Within r2SCAN+rVV10, NaCaYMgCo3Si3 [P4/nmm] is found to have a net moment per formula unit of 0.00 μB. LaOSe [No. 142] was studied in r2SCAN, where its total magnetic moment per formula unit equals 0.00 μB. Within r2SCAN+D4, As2Te [No. 164] is found to have a magnetic moment of 0.00 μB/formula unit. Within r2SCAN, beryllium chromium nitride (Be4Cr3N7) [No. 146] is found to have a magnetic moment of 5.00 μB per formula unit. RuIrCo intermetallic [No. 156] was studied in PBEsol (remark: another spin order may be lower), where its total spin moment equals 1.50 μB/formula unit. LaMnGeH [No. 129] was studied in r2SCAN, where its magnetic moment equals 0.00 μB/formula unit. Y3Pt8Ga6 [P-6m2] was studied in r2SCAN, where its total spin moment equals 0.00 μB/formula unit. Within r2SCAN+rVV10, sodium cobalt indium sulfide (NaCo2InS4) [No. 164] is found to have a net magnetic moment of 0.00 μB/formula unit. Within r2SCAN+U, barium copper aluminum fluoride (Ba3Cu2Al2F16) [No. 4] is found to have a net magnetisation of 0.00 μB per formula unit. strontium manganese iron oxide (Sr2MnFeO6) [No. 123] was studied in r2SCAN+rVV10 (remark: other calculations of this phase find no net moment), where its magnetic moment per formula unit equals 6.97 μB. platinum cadmium arsenide (Pt5CdAs) [No. 123] was studied in r2SCAN, where its total magnetic moment per formula unit equals 0.00 μB. Within r2SCAN, samarium platinum silicide (SmPt2Si2) [No. 129] (remark: 4f moments left out) is found to have a net magnetic moment of 0.00 μB per formula unit. La4Pt2In [Pbam] was studied in r2SCAN, where its M_tot per f.u. equals 0.85 μ_B. neodymium chromite (NdCrO3) [No. 221] was studied in SCAN, where its net magnetisation equals 0.00 μB per formula unit. ReMnIr6 [P-6m2] was studied in r2SCAN, where its magnetic moment per formula unit equals 0.00 μB. vanadium gold carbide (V4Au2C3) [No. 187] was studied in r2SCAN, where its total magnetic moment per formula unit equals 0.00 μB. bismuth zinc zirconium oxide (Bi2ZnZrO6) [No. 164] was studied in r2SCAN+rVV10, where its magnetic moment equals 0.00 μB/formula unit. Within r2SCAN, silver copper oxide (AgCu3O4) [No. 65] (remark: the magnetic order is undecided) is found to have a total spin moment of 1.0 μB/formula unit. Within r2SCAN, niobium nitride (Nb2N3) [No. 62] is found to have a total spin moment per formula unit of 0.00 μB. sodium terbium selenide (NaTbSe2) [No. 166] was studied in r2SCAN (remark: other calculations of this phase find no net moment), where its net magnetisation equals 6.0 μB per formula unit. tantalum titanium vanadium carbide (TaTi4VC3) [No. 156] was studied in HSE06 (remark: another spin order may be lower), where its total spin moment per formula unit equals 2.26 μB. Within r2SCAN, NiPtAl2 [Fm-3m] is found to have a total magnetic moment per formula unit of 0.00 μB. Within MN15-L, MoVPt2Se8 [P2] (remark: doubtful; another spin order may be lower) is found to have a magnetic moment per formula unit of 0.86 μB. cesium chromium fluoride (CsCrF4) [No. 189] was studied in PBE, where its magnetic moment equals 0.00 μB/formula unit. Within r2SCAN, yttrium iron selenide (Y5Fe2Se2) [No. 63] is found to have a total spin moment of 0.00 μB/formula unit. Within r2SCAN, scandium hafnium silicide (ScHf3Si4) [No. 25] is found to have a net moment per formula unit of 0.00 μB. Within HSE06, NaTcO(AsO4) [No. 15] is found to have a total spin moment per formula unit of 0.00 μB. Within r2SCAN, chromium titanium nitride (Cr3TiN4) [No. 221] is found to have a magnetic moment per formula unit of 2.70 μB. NaLiBa2B2S6 [No. 14] was studied in HSE06, where its total magnetic moment equals 0.00 μB per formula unit. Within r2SCAN, CrCoIrPdPtZn3 [No. 99] is found to have a total magnetic moment of 2.68 μB/formula unit. RaLaCoTiO6 [R-3] was studied in r2SCAN+U, where its net magnetisation equals 0.00 μB per formula unit. Within r2SCAN+rVV10, barium iron copper arsenide (BaFeCu5As2) [No. 25] is found to have a total spin moment of 0.00 μB per formula unit.